According to DFT-r2SCAN, Mn2ZrSe4 in P4122 has an effective mass of electrons of 0.40 m0. According to r2SCAN with HSE06 band edges, S(O) in aluminium oxide (Al2O3) in Pna21 (at (0.02, 0.82, 0.13), Wyckoff 4a) (remark: further charges may be stable) has a (+4/+2) defect level above the top of the valence band of 1.00 eV, a (+4/+2) defect level below the bottom of the conduction band of 6.00 eV, a (+1/0) defect level above the top of the valence band of 1.85 eV and a (+1/0) defect level below the bottom of the conduction band of 5.15 eV. At the DFT-r2SCAN level, the (11-1) face of O12TaTi5 in C2/m (3 O termination above 3 Ti and, on the other side, 3 O termination above Ti2Ta) shows an average surface energy of 1.00 J/m^2 and an average of the principal surface stresses (mean of both faces, tension positive) of 0.4 N/m. According to r2SCAN, Reuss's bound at 300 K, FGe4Na5Nd4O16 in I-4 has a Reuss bulk modulus K_R at 300 K (r2SCAN) of 87.5 GPa. According to DFT-r2SCAN, praseodymium tetraboride (PrB4) in P4/mbm has a Pr 5d electron count per atom (filled states) of 2.0, a normalized first moment of the occupied Pr 5d projected density of states about E_F of -3.77 eV, a B 2p electron count per atom (filled states) of 2.4 and a normalized first moment of the occupied B 2p projected density of states about E_F of -4.84 eV. At the DFT-r2SCAN level, Mg2Zn6Zr in P6/mmm shows an E_f of -0.17 eV per atom. At the DFT-r2SCAN level, CoNiSnZr in F-43m shows an unscreened Drude ħω_p of 1.89 eV, an energy of the lowest plasmon mode of 17.09 eV, a solar absorptivity of the opaque material of 49 %, a T_vis of a 10 nm film of 29 % and a mean ε2 over 800–2500 nm (interband only, no Drude term) of 36. According to DFT-r2SCAN, AlGa2Pt2 in P-3m1 has a mean ε2 over 800–2500 nm (interband only, no Drude term) of 13. At the DD-RSH-CAM level, V(Te) in GeMgO6Te in P-31c (remark: further charges may be stable) shows a (+3/0) defect level above the top of the valence band of 3.15 eV, a (+3/0) defect level below the bottom of the conduction band of 3.44 eV, a (0/-1) defect level above the top of the valence band of 4.09 eV, a (0/-1) defect level below the bottom of the conduction band of 2.50 eV, a (-1/-2) defect level above the top of the valence band of 4.67 eV and a (-1/-2) defect level below the bottom of the conduction band of 1.91 eV. According to r2SCAN+rVV10, Cl5Hg2K in Cmcm has a distance between the nearest mercury and chlorine atoms of 2.51 Å and a distance between the nearest potassium and chlorine atoms of 3.05 Å. According to DFT-HSE06, Pt3Ta in P21/m has a unit-cell edge length a of 4.887 Å, a unit-cell edge length b of 5.524 Å, a cell length c of 9.305 Å and a ∠(a, c) of 100.65 deg. At the DFT-r2SCAN level, the (110) face of BBa2N3Sr in P4/mmm (BBa2N3Sr termination above BBa2N3Sr) shows a mean in-plane tensile surface stress of 1.3 N/m. At the r2SCAN+rVV10 level, a-B0.66Ba0.24Y0.1O0.65N0.49 (remark: a learned potential made the glass) shows an average bond length d_avg of 2.158 Å and a ΔE_f of -2.131 eV per atom. At the r2SCAN+rVV10 level, Rb4HI2Cl in P2/m shows a hole eff. mass (b direction) of 4.2 m0 and a hole effective mass at 17° from the c axis of 27 m0. At the DFT-r2SCAN level, Ca6Ge2O in P21/c shows a volume of 25.1 A^3/atom. According to r2SCAN+rVV10, the (0001) face of Ba2F6Ni in P-3m1 (9.0 Å thick film) has a surface electron affinity of 0.99 eV. According to DFT-r2SCAN, Ag3RhY4 in P4/mmm has a shear modulus G of 28.9 GPa, a modulus of elasticity of 77.5 GPa, a negative ratio of transverse to axial strain of 0.34, a ρ_calc of 7.12 g/cm3, a bulk modulus of 80.6 GPa and a Ranganathan–Ostoja-Starzewski anisotropy index of 0.03. At the DFT-r2SCAN level, RhSeY2 in Cmcm shows a mean atoms-in-molecules (AIM) charge on Y of 1.69 e, a mean atoms-in-molecules (AIM) charge on Rh of -1.88 e and a mean atoms-in-molecules (AIM) charge on Se of -1.51 e. At the DFT-r2SCAN level, Ba2MgP2 in Cmc21 shows an index of refraction for a-polarized light of 2.761, a refractive index for polarisation parallel to the b-axis of 2.685 and a refractive index for light polarized along the c axis of 2.798. At the DFT-r2SCAN level, MgNiRh4In2 in P4/mmm shows a Drude plasma frequency of 3.98 eV, an rms electron group velocity at E_F of 5.67 ×10⁵ m/s, a resistivity–mean free path product (ρλ) of 22.2 ×10⁻¹⁶ Ω m², a minimum plasma energy ħω_p of 3.77 eV, a largest intraband plasma frequency of 4.09 eV and a ρλ along the most favorable axis of 20.6 ×10⁻¹⁶ Ω m². According to DFT-PBEsol, C2Ge2TiW3 in P3m1 (cell parameters taken from Nb3TiC2Ge2) has a mean density of states in a window of roughly ±0.2 eV centred on E_F of 0.420 states/eV per atom, a polycrystalline shear modulus in the Voigt-Reuss-Hill approximation of 75.72 GPa, an isotropic Young's modulus in the Voigt–Reuss–Hill (VRH) scheme of 197.4 GPa, an elastic tensor component C11 of 264.8 GPa, an elastic tensor component C12 of 113.8 GPa and an elastic tensor component C13 of 125.8 GPa. At the r2SCAN and HSE06 level, IrO6SrTi in P312 shows a longitudinal piezoelectric e constant maximised over direction of 0.55 C/m², a maximum longitudinal piezoelectric coefficient d_33* of 5.4 pC/N, a highest shear-mode piezoelectric charge coefficient of 10.8 pC/N, a hydrostatic piezoelectric strain coefficient (magnitude) of 0.0 pC/N, a maximum longitudinal piezoelectric voltage coefficient g_33* of 16.9 mV m/N and a largest electromechanical coupling k_t² of 0.5 %. At the r2SCAN+rVV10 level, Cl6FrNb in C2/c shows a volume of 28.9 A^3/atom. At the r2SCAN+rVV10 level, Cl5CsPbTl2 in Immm shows an E_above_hull of 73 meV/atom, an E_coh per atom of 3.17 eV per atom, a ρ_calc of 4.83 g/cm3 and a formation enthalpy with spin-orbit coupling of -1.414 eV per atom.